Calculated properties

DFT-r2SCAN predicts that ZrYO3 (space group C2, no. 5) has a vibrational contribution to the entropy at 50 K of 4.5 J/(mol K), a vibrational contribution to the entropy at 100 K of 21.5 J/(mol K), a vibrational contribution to the entropy at 200 K of 63.0 J/(mol K), a vibrational contribution to the entropy at 298 K of 99.5 J/(mol K), a vibrational contribution to the entropy at 600 K of 176.5 J/(mol K) and a vibrational contribution to the entropy at 1000 K of 238.0 J/(mol K). r2SCAN+rVV10 predicts that BSeF (space group R3m, no. 160) has a vibrational contribution to the entropy at 50 K of 7.5 J/(mol K), a vibrational contribution to the entropy at 100 K of 21.3 J/(mol K), a vibrational contribution to the entropy at 200 K of 46.8 J/(mol K), a vibrational contribution to the entropy at 298 K of 66.9 J/(mol K), a vibrational contribution to the entropy at 600 K of 110.4 J/(mol K) and a vibrational contribution to the entropy at 1000 K of 146.1 J/(mol K). DFT-r2SCAN gives La2HfSe5 (space group Pnma) a vibrational contribution to the entropy at 50 K of 40.8 J/(mol K), a vibrational contribution to the entropy at 100 K of 121.6 J/(mol K), a vibrational contribution to the entropy at 200 K of 239.2 J/(mol K), a vibrational contribution to the entropy at 298 K of 314.4 J/(mol K), a vibrational contribution to the entropy at 600 K of 451.2 J/(mol K) and a vibrational contribution to the entropy at 1000 K of 552.8 J/(mol K). DFT-r2SCAN predicts that BaI2·2H2O (space group C2/c, no. 15) has a vibrational contribution to the entropy at 50 K of 47.7 J/(mol K), a vibrational contribution to the entropy at 100 K of 105.3 J/(mol K), a vibrational contribution to the entropy at 200 K of 186.3 J/(mol K), a vibrational contribution to the entropy at 298 K of 242.1 J/(mol K), a vibrational contribution to the entropy at 600 K of 355.5 J/(mol K) and a vibrational contribution to the entropy at 1000 K of 447.3 J/(mol K). In experiments on BaI2(H2O)2 (orthorhombic), the standard entropy is 247 J/(mol K).